| crystal | space group | functional | remark | result |
|---|---|---|---|---|
| half-Heusler SnIrNb | - | DFT (r2SCAN) | - | 11 component of the elastic stiffness tensor in Voigt notation 284 GPa; 12 component of the elastic stiffness tensor in Voigt notation 139 GPa; 44 component of the elastic stiffness tensor in Voigt notation 82.3 GPa |
| C4H5IN4O2 | P-1 | r2SCAN+rVV10 | - | 24 component of the elastic stiffness tensor in Voigt notation 1.6 GPa; 25 component of the elastic stiffness tensor in Voigt notation -0.5 GPa; 26 component of the elastic stiffness tensor in Voigt notation 6.1 GPa; 34 component of the elastic stiffness tensor in Voigt notation 2.4 GPa; 35 component of the elastic stiffness tensor in Voigt notation -8.3 GPa; 36 component of the elastic stiffness tensor in Voigt notation 0.0 GPa |
| ErP | Fm-3m | DFT (r2SCAN) | - | 11 component of the elastic stiffness tensor in Voigt notation 224 GPa; 12 component of the elastic stiffness tensor in Voigt notation 30.1 GPa; 44 component of the elastic stiffness tensor in Voigt notation 55.1 GPa |
| lanthanum platinum gallium phosphide (La2Pt4Ga3P) | P-4m2 | DFT (r2SCAN) | - | 11 component of the elastic stiffness tensor in Voigt notation 176 GPa; 12 component of the elastic stiffness tensor in Voigt notation 89.9 GPa; 13 component of the elastic stiffness tensor in Voigt notation 121 GPa; 33 component of the elastic stiffness tensor in Voigt notation 176 GPa; 44 component of the elastic stiffness tensor in Voigt notation 45.0 GPa; 66 component of the elastic stiffness tensor in Voigt notation 1.1 GPa |
| MnOF | C2/m | r2SCAN+U | - | 44 component of the elastic stiffness tensor in Voigt notation 77.3 GPa; 55 component of the elastic stiffness tensor in Voigt notation 35.0 GPa; 66 component of the elastic stiffness tensor in Voigt notation 18.3 GPa; 15 component of the elastic stiffness tensor in Voigt notation 8.3 GPa; 25 component of the elastic stiffness tensor in Voigt notation 6.3 GPa; 35 component of the elastic stiffness tensor in Voigt notation -3.4 GPa |
| CaLi2SiO4 | I-42m | DFT (r2SCAN) | - | 11 component of the elastic stiffness tensor in Voigt notation 234 GPa; 12 component of the elastic stiffness tensor in Voigt notation 50.0 GPa; 13 component of the elastic stiffness tensor in Voigt notation 74.8 GPa; 33 component of the elastic stiffness tensor in Voigt notation 108 GPa; 44 component of the elastic stiffness tensor in Voigt notation 71.9 GPa; 66 component of the elastic stiffness tensor in Voigt notation 56.1 GPa |
| C2H6N4S | P-1 | r2SCAN+rVV10 | - | 11 component of the elastic stiffness tensor in Voigt notation 13.9 GPa; 12 component of the elastic stiffness tensor in Voigt notation 9.3 GPa; 13 component of the elastic stiffness tensor in Voigt notation 10.0 GPa; 22 component of the elastic stiffness tensor in Voigt notation 26.9 GPa; 23 component of the elastic stiffness tensor in Voigt notation 15.8 GPa; 33 component of the elastic stiffness tensor in Voigt notation 30.6 GPa |
| In2Ca8SiN4 | Ibam | DFT (r2SCAN) | - | 44 component of the elastic stiffness tensor in Voigt notation 23.7 GPa; 55 component of the elastic stiffness tensor in Voigt notation 19.9 GPa; 66 component of the elastic stiffness tensor in Voigt notation 30.6 GPa |
| intermetallic Mg5Pd4Ga | P4/mmm | DFT (r2SCAN) | - | 11 component of the elastic stiffness tensor in Voigt notation 105 GPa; 12 component of the elastic stiffness tensor in Voigt notation 97.1 GPa; 13 component of the elastic stiffness tensor in Voigt notation 72.6 GPa; 33 component of the elastic stiffness tensor in Voigt notation 116 GPa; 44 component of the elastic stiffness tensor in Voigt notation 60.5 GPa; 66 component of the elastic stiffness tensor in Voigt notation 57.3 GPa |
| hafnium nitride (Hf2N) | Pnnm | DFT (r2SCAN) | - | 44 component of the elastic stiffness tensor in Voigt notation 145 GPa; 55 component of the elastic stiffness tensor in Voigt notation 141 GPa; 66 component of the elastic stiffness tensor in Voigt notation 128 GPa |
| C14H24CuN2O10S4 | P-1 | r2SCAN+rVV10 | - | 44 component of the elastic stiffness tensor in Voigt notation 9.1 GPa; 55 component of the elastic stiffness tensor in Voigt notation 10.6 GPa; 66 component of the elastic stiffness tensor in Voigt notation 4.8 GPa; 14 component of the elastic stiffness tensor in Voigt notation 0.3 GPa; 15 component of the elastic stiffness tensor in Voigt notation 1.1 GPa; 16 component of the elastic stiffness tensor in Voigt notation 1.2 GPa |
| intermetallic Sc3InAl2 | P4/mmm | DFT (r2SCAN) | - | 11 component of the elastic stiffness tensor in Voigt notation 115 GPa; 12 component of the elastic stiffness tensor in Voigt notation 58.1 GPa; 13 component of the elastic stiffness tensor in Voigt notation 57.9 GPa; 33 component of the elastic stiffness tensor in Voigt notation 126 GPa; 44 component of the elastic stiffness tensor in Voigt notation 75.6 GPa; 66 component of the elastic stiffness tensor in Voigt notation 60.8 GPa |
| CmTaO4 | P2/c | DFT (r2SCAN) | - | 44 component of the elastic stiffness tensor in Voigt notation 67.0 GPa; 55 component of the elastic stiffness tensor in Voigt notation 71.0 GPa; 66 component of the elastic stiffness tensor in Voigt notation 70.2 GPa; 15 component of the elastic stiffness tensor in Voigt notation 15.6 GPa; 25 component of the elastic stiffness tensor in Voigt notation -14.5 GPa; 35 component of the elastic stiffness tensor in Voigt notation 10.3 GPa |
| NiSbS | P213 | DFT (r2SCAN) | - | 11 component of the elastic stiffness tensor in Voigt notation 191 GPa; 12 component of the elastic stiffness tensor in Voigt notation 57.5 GPa; 44 component of the elastic stiffness tensor in Voigt notation 51.0 GPa |
| C30H22Cl4CuN8O4 | P-1 | r2SCAN+rVV10 | - | 45 component of the elastic stiffness tensor in Voigt notation -4.8 GPa; 46 component of the elastic stiffness tensor in Voigt notation 1.5 GPa; 56 component of the elastic stiffness tensor in Voigt notation -2.5 GPa |
| intermetallic WMnFeAl | F-43m | DFT (r2SCAN) | - | 11 component of the elastic stiffness tensor in Voigt notation 478 GPa; 12 component of the elastic stiffness tensor in Voigt notation 160 GPa; 44 component of the elastic stiffness tensor in Voigt notation 168 GPa |
| Zr2InSb2 | P4/mbm | DFT (r2SCAN) | elastically unstable | 11 component of the elastic stiffness tensor in Voigt notation 56.7 GPa; 12 component of the elastic stiffness tensor in Voigt notation 158 GPa; 13 component of the elastic stiffness tensor in Voigt notation 55.8 GPa; 33 component of the elastic stiffness tensor in Voigt notation 158 GPa; 44 component of the elastic stiffness tensor in Voigt notation 52.4 GPa; 66 component of the elastic stiffness tensor in Voigt notation 19.6 GPa |
| La5Pd6 | Cmmm | DFT (r2SCAN) | - | 44 component of the elastic stiffness tensor in Voigt notation 14.0 GPa; 55 component of the elastic stiffness tensor in Voigt notation 25.0 GPa; 66 component of the elastic stiffness tensor in Voigt notation 16.3 GPa |
| TlZnPO4 | P21 | DFT (r2SCAN) | - | 46 component of the elastic stiffness tensor in Voigt notation 2.4 GPa |
| CaPt3AuB | P6/mmm | DFT (r2SCAN) | - | 11 component of the elastic stiffness tensor in Voigt notation 254 GPa; 12 component of the elastic stiffness tensor in Voigt notation 114 GPa; 13 component of the elastic stiffness tensor in Voigt notation 106 GPa; 33 component of the elastic stiffness tensor in Voigt notation 303 GPa; 44 component of the elastic stiffness tensor in Voigt notation 40.6 GPa |
| intermetallic Ca4AgZn | P4/mmm | DFT (r2SCAN) | - | 11 component of the elastic stiffness tensor in Voigt notation 49.1 GPa; 12 component of the elastic stiffness tensor in Voigt notation 15.6 GPa; 13 component of the elastic stiffness tensor in Voigt notation 18.8 GPa; 33 component of the elastic stiffness tensor in Voigt notation 40.4 GPa; 44 component of the elastic stiffness tensor in Voigt notation 14.6 GPa; 66 component of the elastic stiffness tensor in Voigt notation 12.8 GPa |
| C14H18Cu2N2O14 | P-1 | r2SCAN+rVV10 | - | 24 component of the elastic stiffness tensor in Voigt notation 11.1 GPa; 25 component of the elastic stiffness tensor in Voigt notation 9.5 GPa; 26 component of the elastic stiffness tensor in Voigt notation 13.6 GPa; 34 component of the elastic stiffness tensor in Voigt notation 9.9 GPa; 35 component of the elastic stiffness tensor in Voigt notation 8.6 GPa; 36 component of the elastic stiffness tensor in Voigt notation 6.8 GPa |
| BiY6Sb2Se3 | C2/m | r2SCAN+rVV10 | - | 46 component of the elastic stiffness tensor in Voigt notation -11.6 GPa |
| zinc tungsten oxide (ZnWO4) | P21/c | DFT (r2SCAN) | - | 46 component of the elastic stiffness tensor in Voigt notation -55.5 GPa |
| intermetallic MgV2Rh9 | P4/mmm | DFT (r2SCAN) | - | 11 component of the elastic stiffness tensor in Voigt notation 366 GPa; 12 component of the elastic stiffness tensor in Voigt notation 183 GPa; 13 component of the elastic stiffness tensor in Voigt notation 177 GPa; 33 component of the elastic stiffness tensor in Voigt notation 350 GPa; 44 component of the elastic stiffness tensor in Voigt notation 154 GPa; 66 component of the elastic stiffness tensor in Voigt notation 182 GPa |
| lanthanum yttrium scandium telluride (La3Y2ScTe6) | C2/m | r2SCAN+rVV10 | - | 46 component of the elastic stiffness tensor in Voigt notation -14.7 GPa |
| La5Sn3 | P63/mcm | DFT (r2SCAN) | - | 11 component of the elastic stiffness tensor in Voigt notation 92.4 GPa; 12 component of the elastic stiffness tensor in Voigt notation 37.2 GPa; 13 component of the elastic stiffness tensor in Voigt notation 29.8 GPa; 33 component of the elastic stiffness tensor in Voigt notation 64.7 GPa; 44 component of the elastic stiffness tensor in Voigt notation 26.8 GPa |
| LaIrO5 | P-1 | DFT (r2SCAN) | - | 44 component of the elastic stiffness tensor in Voigt notation 62.4 GPa; 55 component of the elastic stiffness tensor in Voigt notation 53.9 GPa; 66 component of the elastic stiffness tensor in Voigt notation 68.4 GPa; 14 component of the elastic stiffness tensor in Voigt notation -21.6 GPa; 15 component of the elastic stiffness tensor in Voigt notation -8.7 GPa; 16 component of the elastic stiffness tensor in Voigt notation -12.2 GPa |
| strontium manganese nitride (Sr2MnN2) | C2/m | DFT (r2SCAN) | - | 46 component of the elastic stiffness tensor in Voigt notation -6.3 GPa |
| CoPO4 | Pna21 | r2SCAN+U | - | 44 component of the elastic stiffness tensor in Voigt notation 25.2 GPa; 55 component of the elastic stiffness tensor in Voigt notation 24.3 GPa; 66 component of the elastic stiffness tensor in Voigt notation 10.2 GPa |
| tantalum copper aluminum carbide (Ta3CuAl2C) | Fd-3m | DFT (r2SCAN) | - | 11 component of the elastic stiffness tensor in Voigt notation 373 GPa; 12 component of the elastic stiffness tensor in Voigt notation 124 GPa; 44 component of the elastic stiffness tensor in Voigt notation 155 GPa |
| platinum iridium oxide (PtIrO4) | P2/m | DFT (r2SCAN) | - | 44 component of the elastic stiffness tensor in Voigt notation 105 GPa; 55 component of the elastic stiffness tensor in Voigt notation 224 GPa; 66 component of the elastic stiffness tensor in Voigt notation 79.5 GPa; 15 component of the elastic stiffness tensor in Voigt notation -2.4 GPa; 25 component of the elastic stiffness tensor in Voigt notation -0.6 GPa; 35 component of the elastic stiffness tensor in Voigt notation -6.1 GPa |